DFT results

LuCu3Ga2 in Cmmm | DFT-r2SCAN | formation energy from the elements -0.38 eV/atom
ordered Si0.5Ge0.5 in Pmma, biaxial ε∥ = -1%, (001) plane | DFT-PBE | elastic strain energy 2.053 meV atom⁻¹ | avg. in-plane stress (+ = tension) -1.484 GPa
LiZn2Ge in Fm-3m | DFT-r2SCAN | solar absorptivity of a planar surface 25 % | LSPR quality factor −ε′/ε″ (λ = 633 nm) 0.36 | 633 nm reflectivity 72 % | daylight transmittance at a film thickness of 10 nm 9 % | ΔR between polarizations at 633 nm 0 points | intermediate principal plasma energy normalized to the largest 1
LiLa2NiO5 in Cmcm | DFT-r2SCAN (remark: the magnetic order is undecided) | maximum atomic magnetic moment μ_max 0.85 μ_B | magnetisation μ0M 0.11 T | unsigned degree of spin polarisation at EF 100 % | min(E_non-FM) − EFM 2.6 meV per magnetic atom
Cd2Br5(CN) in Cm | r2SCAN+rVV10 | formation energy from the elements -0.34 eV/atom
CaICl in P3m1 | rev-vdW-DF2 | theoretical band gap 3.73 eV
K4CaMg3F12 in Im-3m | a learned potential, quasi-harmonic to first order, on a structure that the potential relaxed and DFT didn't | average linear thermal expansion coefficient at 300 K (machine-learning potential) 16.7 ppm/°C | mean linear thermal expansion coefficient from 300 to 1000 K predicted by a machine-learning potential 18.6 ppm/°C | Grüneisen parameter γ at 300 K (MLIP) 1.32 | αV KT (300 K, ML potential) 3.50 MPa/K | MLIP-predicted coefficient of thermal expansion αa at 300 K 16.7 ppm/°C | b-axis CTE at 300 K (ML potential) 16.7 ppm/°C
BiPO4 in P21/m | G0W0 from r2SCAN (with r2SCAN's spin-orbit coupling added) | theoretical direct QP gap (G₀W₀+SOC) 5.71 eV | lowest direct bandgap relative to the fundamental bandgap (one-shot GW with spin-orbit interaction) 0.13 eV
SrTa2V2O11 in Cm | DFT-r2SCAN | magnetic moment per atom 0.00 μB/atom
NaGeNSe in Pca21 | an independent-particle absorption spectrum (r2SCAN+rVV10, shifted to HSE06's gap) | 589 nm birefringence 0.296 | real part of the complex refractive index at 589 nm 2.28 | theoretical offset of the absorption edge above Eg 0.36 eV
zinc-blende AlP, biaxial ε∥ = +1.5%, (001) plane | TPSS | theoretical band gap 1.51 eV; vs experiment: unstrained AlP (zincblende, F-43m): band gap 2.45 eV (298 K, indirect)
YBe2 in P6/mmm | DFT-r2SCAN | formation energy from the elements 0.04 eV/atom